Simulation summary

Cu₃O₂(BO₃) (P2₁/c)
functional: r²SCAN
hole effective mass at 34° from [101]: 1.2 m₀
b-axis hole effective mass: 2.8 m₀
hole effective mass at 20° from [101̄]: 9.6 m₀

KTmCl₄ (C2/c)
functional: r²SCAN+rVV10
principal EFG component V_zz at the K site: 0.85 ×10²¹ V/m²

Sn₂Pb₂S₂TeSe (Pm)
functional: GW (G0W0 from PBEsol)
calculated electronic band gap: 1.0 eV

Zr₂Pd₂In (P4₂/mnm)
functional: r²SCAN
interband imaginary permittivity ε″ at 3 eV: 14
interband imaginary permittivity ε″ at 5 eV: 11

MgCdSnPbS₄ (I4̄)
functional: LDA
calculated electronic band gap: 0.9 eV

Fe2Ni (P-3m1), (10-10) surface
functional: r²SCAN
surface energy: 2.4 J/m2

ScMgIr (P6̄2m)
functional: r²SCAN
Sc 3d orbital occupancy per atom: 1.8
Sc 3d-band center vs. E_F (occupied states): -2.47 eV
Ir 5d orbital occupancy per atom: 8.5
Ir 5d-band center vs. E_F (occupied states): -2.61 eV

hexagonal CoSn (101̄0)/tetragonal Ba₂ZnN₂ (001)
functional: r²SCAN+rVV10
remark: this method failed a lab check: work of separation
work of separation: 1.45 J/m2

MnCu₂Al (Fm3̄m), in the unit cell of MnNi₂Al
functional: HSE
minimum optical phonon frequency ω_min at the Γ point (imaginary modes negative): 161.8 cm-1

Ca₂LaAgF₈ (I4/mmm)
functional: r²SCAN
pressure derivative of the band gap: 7.9 meV/GPa
calculated volumetric deformation potential of the energy gap: -0.65 eV
calculated dE_g^dir/d ln V: -1.01 eV
bulk modulus (K): 82.1 GPa

HfRu2B2 (I4/mmm), at 4 GPa
functional: HSE
atomic volume: 12 A^3/atom

CaVF5 (C2/c)
functional: r²SCAN+U
elastic tensor component C44: 34.5 GPa
elastic tensor component C55: 60.6 GPa
elastic tensor component C66: 17.4 GPa
elastic tensor component C15: 59.7 GPa
elastic tensor component C25: -20.5 GPa
elastic tensor component C35: -23.9 GPa

ordered Hf₂.₅Ti₀.₅Rh₂ (P4/mmm), (110) surface, 9.2 Å thin film
functional: HSEsol
remark: doubtful: it includes the strain energy of another functional's geometry
surface energy: 1.7 J/m2

RbLi₂I₂Br (Imm2)
functional: HSE
calculated electronic band gap: 5.2 eV

amorphous Sb22Ge12S53Se13
functional: r²SCAN+rVV10
remark: a learned potential made the glass
harmonic specific heat at 500 K: 0.384 J g⁻¹ K⁻¹
harmonic specific heat at 600 K: 0.388 J g⁻¹ K⁻¹

TlCeW₂O₈ (C2/c)
functional: r²SCAN+U
net magnetic moment μ: 0.0 μ_B/atom